ScCaAs [I4/mmm, no. 139]
functional: GGA-PBEsol
volume of the conventional unit cell: 276.0 Å³
number of formula units Z: 4

CoBeSi₂O₆ [Ibam, no. 72]
functional: r2SCAN+U
unit cell volume: 491.6 Å³
number of formula units Z: 4

ThLaN₂Br [C2/m, no. 12]
functional: r2SCAN+rVV10
cell volume (Z = 4): 434.2 Å³

Al₂GaInP₄ [P-4m2, no. 115]
functional: r2SCAN meta-GGA
volume of the conventional unit cell: 173.0 Å³
number of formula units Z: 1

Ti₆Si₃N₂ [C2/m, no. 12]
functional: PET-MAD-S 1.6 (machine-learned potential)
unit-cell volume: 303.4 Å³
number of atoms in the cell: 22
volume per atom: 13.79 Å³

Zn₃Be₃Se₅Te [P3m1, no. 156]
functional: GGA-PBEsol
conventional cell volume: 245.8 Å³
number of atoms in the cell: 12

Ir₃Ti₂Ca [P4/mmm, no. 123]
functional: r2SCAN meta-GGA
volume of the unit cell (Z = 1): 99.25 Å³
volume per atom: 16.54 Å³

SnMgSe₂ [Pm, no. 6]
functional: GGA-PBEsol
volume of the unit cell: 110.1 Å³
number of formula units Z: 1

Zn₄AgLi₃Pd₄Ba₄ [R3m, no. 160]
functional: r2SCAN meta-GGA
cell volume V (hexagonal axes, 48 atoms): 1180 Å³
volume per atom: 24.58 Å³

Ir₃Rh₃V₂ [P-6m2, no. 187]
functional: GGA-PBEsol
unit cell volume: 107.3 Å³
number of formula units Z: 1
volume per atom: 13.41 Å³

SnGe₂SiO₈ [P2/m, no. 10]
functional: MACE-MPA-0 (machine-learned potential)
unit cell volume (12 atoms): 119.9 Å³

VNb₂C₂ [C2/m, no. 12]
functional: r2SCAN meta-GGA
volume of the unit cell: 244.2 Å³
number of formula units Z: 4